{"compound": "MgCu2SiTe3S", "space_group": "Cm", "system": "P at the Si position (PSi)", "method": "r²SCAN+rVV10 with HSE06 band edges", "donor level (+/0) above E_v [eV]": 0.79, "donor level (+/0) below E_c [eV]": 0.93, "acceptor level (0/−) above E_v [eV]": 1.08, "acceptor level (0/−) below E_c [eV]": 0.63}
{"compound": "InZn2AgTe4", "space_group": "I-42m", "system": "Zn-on-Ag antisite (ZnAg)", "method": "HSE06 hybrid DFT", "donor level (+/0) above E_v [eV]": 1.52, "donor level (+/0) below E_c [eV]": 0.01}
{"compound": "ordered Hf0.5Zr0.5O2", "space_group": "Pc", "system": "pair made of La at the Zr position and Y at the Zr position (LaZr–YZr), long-range-ordered alloy", "method": "PBE0", "remark": "the host may rearrange around La_Zr–Y_Zr(+1)", "donor level (+/0) above E_v [eV]": 1.06}
{"compound": "Sr6TiO8", "space_group": "Fm-3m", "system": "interstitial Sr", "method": "r²SCAN with HSE06 band edges", "remark": "further charges may be stable", "double donor level (2+/+) above E_v [eV]": 3.39, "double donor level (2+/+) below E_c [eV]": 1.36}
{"compound": "TiSrO3", "space_group": "P4mm", "system": "Ti self-interstitial (Ti_{i})", "method": "HSE06 hybrid DFT", "remark": "By its imaginary polar vibration the perfect crystal would distort at 0 K, and these numbers are for the undistorted form", "transition level (4+/3+) above E_v [eV]": 2.41, "transition level (4+/3+) below E_c [eV]": 0.95}
{"compound": "Sm2O2(CN2)", "space_group": "P-3m1", "system": "O on N's site", "method": "DD-RSH-CAM", "remark": "4f levels left out", "transition level (+/−) above E_v [eV]": 3.89, "transition level (+/−) below E_c [eV]": 2.21, "double acceptor level (−/2−) above E_v [eV]": 5.79, "double acceptor level (−/2−) below E_c [eV]": 0.31, "triple acceptor level (2−/3−) above E_v [eV]": 6.01, "triple acceptor level (2−/3−) below E_c [eV]": 0.08}
{"compound": "monoclinic ZrO2", "space_group": "P2_1/c", "system": "interstitial Cr atom (Cr_{i})", "method": "r²SCAN with HSE06 band edges", "remark": "further charges may be stable", "transition level (5+/4+) above E_v [eV]": 0.41, "transition level (5+/4+) below E_c [eV]": 4.80, "transition level (4+/3+) above E_v [eV]": 1.12, "transition level (4+/3+) below E_c [eV]": 4.08, "triple donor level (3+/2+) above E_v [eV]": 2.37, "triple donor level (3+/2+) below E_c [eV]": 2.84}
{"compound": "AlNaSiO4", "space_group": "Pca2_1", "system": "vanadium at the Al position, Wyckoff site 4a, x = 0.22, y = 0.55, z = -0.0", "method": "DD-RSH-CAM", "double donor level (2+/+) above E_v [eV]": 1.89, "double donor level (2+/+) below E_c [eV]": 7.78, "donor level (+/0) above E_v [eV]": 3.84, "donor level (+/0) below E_c [eV]": 5.83, "acceptor level (0/−) above E_v [eV]": 7.75, "acceptor level (0/−) below E_c [eV]": 1.92}
{"compound": "hexagonal Ga2S3", "system": "Mg at the Ga position (MgGa), Wyckoff site 6a, x = 0.01, y = 0.33, z = 0", "method": "DD-RSH-CAM", "remark": "further charges may be stable", "transition level (+/−) above E_v [eV]": 1.01, "transition level (+/−) below E_c [eV]": 2.50}
{"compound": "α-As2Se3", "system": "Se self-interstitial (Se_{i})", "method": "r²SCAN+rVV10 with HSE06 band edges", "transition level (2+/0) above E_v [eV]": 0.38, "transition level (2+/0) below E_c [eV]": 1.63, "transition level (0/2−) above E_v [eV]": 1.75, "transition level (0/2−) below E_c [eV]": 0.25}
{"compound": "Ga2InN3", "space_group": "Cmc2_1", "system": "interstitial H atom (H_{i})", "method": "HSE06 hybrid DFT", "donor level (+/0) above E_v [eV]": 2.15, "donor level (+/0) below E_c [eV]": 0.02}
{"compound": "Hf2Si2N2O5 glass", "system": "O vacancy defect (VO), averaged over sites", "method": "HSE06 hybrid DFT", "remark": "this method failed its lab check in oxides; a learned potential made the glass", "double acceptor level (−/2−) above E_v [eV]": 3.86, "double acceptor level (−/2−) below E_c [eV]": 0.53, "transition level (2+/0) above E_v [eV]": 2.56, "transition level (2+/0) below E_c [eV]": 1.83, "transition level (0/2−) above E_v [eV]": 3.83, "transition level (0/2−) below E_c [eV]": 0.56}
{"compound": "beta-Ga2O3", "space_group": "C2/m", "system": "Sn on Ga's site, site 4i at 0.34 0 0.19", "method": "HSE06 hybrid DFT", "donor level (+/0) above E_v [eV]": 4.18, "donor level (+/0) below E_c [eV]": 0.03, "measured": "Ga2O3 (β, C2/m): defect level below the conduction band 10 meV (for Sn, donor, activation energy)"}
{"compound": "3C-SiC", "system": "pair made of B at the C position and B at the C position (BC–BC)", "method": "HSE06 hybrid DFT", "donor level (+/0) above E_v [eV]": 0.10, "donor level (+/0) below E_c [eV]": 2.13, "acceptor level (0/−) above E_v [eV]": 1.17, "acceptor level (0/−) below E_c [eV]": 1.06, "double acceptor level (−/2−) above E_v [eV]": 1.68, "double acceptor level (−/2−) below E_c [eV]": 0.55}
{"compound": "La10Se19", "space_group": "P4_2/n", "system": "F at the Se position (FSe), Wyckoff site 2a, x = 0.25, y = 0.25, z = 0.25", "method": "DD-RSH-CAM", "remark": "further charges may be stable", "donor level (+/0) above E_v [eV]": 1.00, "donor level (+/0) below E_c [eV]": 0.01}
{"compound": "InCdAgSe3", "space_group": "Cm", "system": "Y at the Cd position (YCd)", "method": "DD-RSH-CAM", "donor level (+/0) above E_v [eV]": 1.08, "donor level (+/0) below E_c [eV]": 0.01}
{"compound": "HP2-SiS2", "space_group": "P2_1/c", "system": "P at the Si position (PSi), at (0.2, 0.13, 0.66) on a 4e lattice site", "method": "HSE06 hybrid DFT", "donor level (+/0) above E_v [eV]": 2.55, "donor level (+/0) below E_c [eV]": 1.32, "acceptor level (0/−) above E_v [eV]": 2.58, "acceptor level (0/−) below E_c [eV]": 1.28}
{"compound": "aragonite CaCO3", "space_group": "Pnma", "system": "Li on Ca's site", "method": "HSE06 hybrid DFT", "remark": "further charges may be stable", "acceptor level (0/−) above E_v [eV]": 0.69, "acceptor level (0/−) below E_c [eV]": 5.53}
{"compound": "Ga2ZnS4", "space_group": "P-42m", "system": "interstitial H atom (H_{i})", "method": "HSE06 hybrid DFT", "transition level (+/−) above E_v [eV]": 2.55, "transition level (+/−) below E_c [eV]": 0.63}
{"compound": "ordered Sr0.5Ca0.5O", "space_group": "I4_1/amd", "system": "La at the Sr position (LaSr)", "method": "r²SCAN with HSE06 band edges", "remark": "further charges may be stable", "donor level (+/0) above E_v [eV]": 5.00, "donor level (+/0) below E_c [eV]": 0.02}
{"compound": "Ga2SrSi2O8", "space_group": "C2/c", "system": "Al at the Si position (AlSi), 8f lattice site located at 0.14, 0.42, 0.9", "method": "r²SCAN with HSE06 band edges", "donor level (+/0) above E_v [eV]": 0.28, "donor level (+/0) below E_c [eV]": 5.58, "acceptor level (0/−) above E_v [eV]": 1.24, "acceptor level (0/−) below E_c [eV]": 4.62}
{"compound": "rutile GeO2", "space_group": "P4_2/mnm", "system": "N at the O position (NO)", "method": "HSE06 hybrid DFT", "remark": "the host may rearrange around N_O(+4)", "transition level (4+/0) above E_v [eV]": 0.39, "transition level (4+/0) below E_c [eV]": 3.35}
{"compound": "Nb2PS10", "space_group": "P2_12_12", "system": "N at the S position (NS), 4c position, (x, y, z) = (0.06, 0.62, 0.4)", "method": "r²SCAN+rVV10 with HSE06 band edges", "acceptor level (0/−) above E_v [eV]": 1.04, "acceptor level (0/−) below E_c [eV]": 1.32}
{"compound": "SnZn2SiN4", "space_group": "Pmn2_1", "system": "Zn-on-Sn antisite (ZnSn)", "method": "HSE06 hybrid DFT", "remark": "further charges may be stable", "double acceptor level (−/2−) above E_v [eV]": 0.96, "double acceptor level (−/2−) below E_c [eV]": 1.60}
{"compound": "CuYOSe", "space_group": "P4/nmm", "system": "O vacancy defect (VO)", "method": "r²SCAN with HSE06 band edges", "remark": "further charges may be stable", "double donor level (2+/+) above E_v [eV]": 0.96, "double donor level (2+/+) below E_c [eV]": 1.47, "donor level (+/0) above E_v [eV]": 1.71, "donor level (+/0) below E_c [eV]": 0.72}
{"compound": "Cs2UO9P2", "space_group": "Pmmn", "system": "N at the O position (NO), 2b position, fractional coordinates 0.25, 0.75, 0.09", "method": "r²SCAN with HSE06 band edges", "acceptor level (0/−) above E_v [eV]": 2.25, "acceptor level (0/−) below E_c [eV]": 2.10}
{"compound": "baryte (BaSO4)", "system": "O self-interstitial (O_{i})", "method": "r²SCAN with HSE06 band edges", "double acceptor level (−/2−) above E_v [eV]": 4.39, "double acceptor level (−/2−) below E_c [eV]": 3.73}
{"compound": "alumotantite (TaAlO4)", "system": "interstitial H atom (H_{i})", "method": "DD-RSH-CAM", "remark": "further charges may be stable", "donor level (+/0) above E_v [eV]": 5.43, "donor level (+/0) below E_c [eV]": 0.74, "acceptor level (0/−) above E_v [eV]": 6.17, "acceptor level (0/−) below E_c [eV]": 0.00}
{"compound": "Rb2Bi2Se3O9F2", "space_group": "Cm", "system": "Sn at the Bi position (SnBi), Wyckoff site 2a, x = 0.71, y = 0, z = 0.18", "method": "HSE06 hybrid DFT", "transition level (+/−) above E_v [eV]": 2.57, "transition level (+/−) below E_c [eV]": 1.96}
{"compound": "Au2Sr4BaO8", "space_group": "I4/mmm", "system": "Li at the Sr position (LiSr)", "method": "HSE06 hybrid DFT", "remark": "further charges may be stable", "acceptor level (0/−) above E_v [eV]": 0.37, "acceptor level (0/−) below E_c [eV]": 2.64}
{"compound": "rutile SnO2", "space_group": "P42/mnm", "system": "Al on Sn's site next to Zn on Sn's site", "method": "PBE0", "triple acceptor level (2−/3−) above E_v [eV]": 2.56}
{"compound": "Mg3TeSe2", "space_group": "Cc", "system": "interstitial H atom (H_{i})", "method": "DD-RSH-CAM", "transition level (+/−) above E_v [eV]": 2.02, "transition level (+/−) below E_c [eV]": 2.02}